| formula | space group | expt. | functional | remark | result |
|---|---|---|---|---|---|
| NiSe | R3m | - | r2SCAN+rVV10 | the magnetic order is undecided | maximum local magnetic moment 0.42 Bohr magnetons; magnetic polarization J 0.00 T; magnitude of the spin polarization at the Fermi level 0.0 %; energy of the lowest non-ferromagnetic order relative to the ferromagnetic state -3 meV per magnetic atom |
| CoHf3Te6 | R-3 | - | DFT (r2SCAN) | - | maximum local magnetic moment 1.86 Bohr magnetons; magnetic polarization J 0.08 T; magnitude of the spin polarization at the Fermi level 6 % |
| Cl6LiNaW | Pmmm | - | r2SCAN+rVV10 | - | maximum local magnetic moment 1.08 Bohr magnetons; magnetic polarization J 0.00 T; energy of the lowest non-ferromagnetic order relative to the ferromagnetic state -97 meV per magnetic atom |
| KVO2 | I-42d | - | r2SCAN+U | - | maximum local magnetic moment 1.48 Bohr magnetons; magnetic polarization J 0.37 T; energy of the lowest non-ferromagnetic order relative to the ferromagnetic state 11.9 meV per magnetic atom |
| Cl5Mn4N | I-4 | - | r2SCAN+U+rVV10 | - | maximum local magnetic moment 3.91 Bohr magnetons; magnetic polarization J 0.00 T; energy of the lowest non-ferromagnetic order relative to the ferromagnetic state -77 meV per magnetic atom |
| F6Li3Mo | R32 | - | r2SCAN+U | - | maximum local magnetic moment 1.61 Bohr magnetons; magnetic polarization J 0.00 T; energy of the lowest non-ferromagnetic order relative to the ferromagnetic state -92 meV per magnetic atom |
| F3K3O2Tc | P4/mmm | - | DFT (r2SCAN) | - | maximum local magnetic moment 1.35 Bohr magnetons; magnetic polarization J 0.00 T; energy of the lowest non-ferromagnetic order relative to the ferromagnetic state -277 meV per magnetic atom |
| Ca2Co4GaP3 | P4mm | - | DFT (r2SCAN) | - | maximum local magnetic moment 0.70 Bohr magnetons; magnetic polarization J 0.11 T; magnitude of the spin polarization at the Fermi level 17 %; energy of the lowest non-ferromagnetic order relative to the ferromagnetic state 0.7 meV per magnetic atom |
| CrHfSi | Pnma | - | DFT (r2SCAN) | - | maximum local magnetic moment 2.52 Bohr magnetons; magnetic polarization J 0.00 T; magnitude of the spin polarization at the Fermi level 0.0 %; energy of the lowest non-ferromagnetic order relative to the ferromagnetic state -220 meV per magnetic atom |
| LiSrLaFeO6 | Cm | - | r2SCAN+U | - | maximum local magnetic moment 2.64 Bohr magnetons; magnetic polarization J 0.21 T |
| CrF6LiMn | P-31c | CrF6LiMn (phase not stated): saturation moment per atom = 0.456 μB (4.2 K) | r2SCAN+U | - | maximum local magnetic moment 4.30 Bohr magnetons; magnetic polarization J 0.23 T; energy of the lowest non-ferromagnetic order relative to the ferromagnetic state -3.1 meV per magnetic atom |
| Ca2CoMnSi2 | P4/nmm | - | DFT (r2SCAN) | - | maximum local magnetic moment 3.70 Bohr magnetons; magnetic polarization J 0.00 T; magnitude of the spin polarization at the Fermi level 0.0 %; energy of the lowest non-ferromagnetic order relative to the ferromagnetic state -147.5 meV per magnetic atom |
| As4Mn5Se2Sr3 | Cm | - | r2SCAN+rVV10 | - | maximum local magnetic moment 4.18 Bohr magnetons; magnetic polarization J 0.17 T; energy of the lowest non-ferromagnetic order relative to the ferromagnetic state -268.3 meV per magnetic atom |
| Lu2N | R-3m | - | DFT (r2SCAN) | the magnetic order is undecided | maximum local magnetic moment 0.34 Bohr magnetons; magnetic polarization J 0.00 T; magnitude of the spin polarization at the Fermi level 0.0 %; energy of the lowest non-ferromagnetic order relative to the ferromagnetic state -3.3 meV per magnetic atom |
| Be2EuSi2Yb | P-3m1 | - | DFT (r2SCAN) | - | maximum local magnetic moment 6.78 Bohr magnetons; magnetic polarization J 0.74 T; magnitude of the spin polarization at the Fermi level 93 %; energy of the lowest non-ferromagnetic order relative to the ferromagnetic state 49 meV per magnetic atom |
| Hf2NiTe2 | P63/mmc | - | r2SCAN+rVV10 | - | maximum local magnetic moment 0.14 Bohr magnetons; magnetic polarization J 0.08 T; magnitude of the spin polarization at the Fermi level 27 %; energy of the lowest non-ferromagnetic order relative to the ferromagnetic state 34 meV per magnetic atom |
| CrO4Ta | I41md | - | PBE+U | - | maximum local magnetic moment 2.47 Bohr magnetons; magnetic polarization J 0.52 T; energy of the lowest non-ferromagnetic order relative to the ferromagnetic state 2 meV per magnetic atom |
| F4NaPu | P3 | - | DFT (r2SCAN) | the magnetic order is undecided | maximum local magnetic moment 4.47 Bohr magnetons; magnetic polarization J 0.73 T; energy of the lowest non-ferromagnetic order relative to the ferromagnetic state 0.0 meV per magnetic atom |
| KFe2Cr2O7 | P312 | - | r2SCAN+U | - | maximum local magnetic moment 3.67 Bohr magnetons; magnetic polarization J 0.00 T; energy of the lowest non-ferromagnetic order relative to the ferromagnetic state -155.5 meV per magnetic atom |
| B2PaRu | Pnma | - | DFT (r2SCAN) | the magnetic order is undecided | maximum local magnetic moment 0.30 Bohr magnetons; magnetic polarization J 0.11 T; magnitude of the spin polarization at the Fermi level 41 %; energy of the lowest non-ferromagnetic order relative to the ferromagnetic state 3 meV per magnetic atom |
| AlHNiO3 | Cmc21 | - | r2SCAN+U | - | maximum local magnetic moment 1.61 Bohr magnetons; magnetic polarization J 0.00 T; energy of the lowest non-ferromagnetic order relative to the ferromagnetic state -50 meV per magnetic atom |
| Br2Mn | I-42d | Br2Mn (trigonal, P-3m1): ordered moment = 5 μB (for Mn, 1.35 K) | r2SCAN+U+rVV10 | - | maximum local magnetic moment 4.41 Bohr magnetons; magnetic polarization J 0.00 T; energy of the lowest non-ferromagnetic order relative to the ferromagnetic state -40 meV per magnetic atom |
| Al3Fe3Lu2Y | R-3m | - | DFT (r2SCAN) | - | maximum local magnetic moment 2.54 Bohr magnetons |
| NbS2Sr | C2/c | - | DFT (r2SCAN) | - | maximum local magnetic moment 1.50 Bohr magnetons; magnetic polarization J 0.00 T |
| Na2Ni2O5Ti | Pm | - | r2SCAN+U | the magnetic order is undecided | maximum local magnetic moment 1.68 Bohr magnetons; magnetic polarization J 0.00 T; energy of the lowest non-ferromagnetic order relative to the ferromagnetic state -13 meV per magnetic atom |
| Cl6CrMnTl | F-43m | - | r2SCAN+U+rVV10 | - | maximum local magnetic moment 4.41 Bohr magnetons; magnetic polarization J 0.41 T; energy of the lowest non-ferromagnetic order relative to the ferromagnetic state 23 meV per magnetic atom |
| FFeO | Cm | FFeO (P42/mnm): ordered moment = 4.8 μB (for Fe, 4.2 K) | r2SCAN+U | - | maximum local magnetic moment 3.86 Bohr magnetons; magnetic polarization J 0.00 T; energy of the lowest non-ferromagnetic order relative to the ferromagnetic state -234 meV per magnetic atom |
| Li2Mn3NbO8 | C2/m | - | r2SCAN+U | - | maximum local magnetic moment 3.34 Bohr magnetons; magnetic polarization J 0.30 T; energy of the lowest non-ferromagnetic order relative to the ferromagnetic state -40 meV per magnetic atom |
| OV | Cm | - | r2SCAN+U | - | maximum local magnetic moment 2.14 Bohr magnetons |
| Mn2N3Na | C2 | - | DFT (r2SCAN) | the magnetic order is undecided | maximum local magnetic moment 2.64 Bohr magnetons; magnetic polarization J 0.00 T; magnitude of the spin polarization at the Fermi level 0.0 %; energy of the lowest non-ferromagnetic order relative to the ferromagnetic state -3 meV per magnetic atom |
| As3Cd2CsMn2 | P63/mmc | - | r2SCAN+rVV10 | - | maximum local magnetic moment 4.12 Bohr magnetons; magnetic polarization J 0.00 T; energy of the lowest non-ferromagnetic order relative to the ferromagnetic state -194.3 meV per magnetic atom |
| Co2Pd2Pt | P41212 | - | DFT (r2SCAN) | - | maximum local magnetic moment 2.21 Bohr magnetons; magnetic polarization J 0.90 T; magnitude of the spin polarization at the Fermi level 80 %; energy of the lowest non-ferromagnetic order relative to the ferromagnetic state 116 meV per magnetic atom |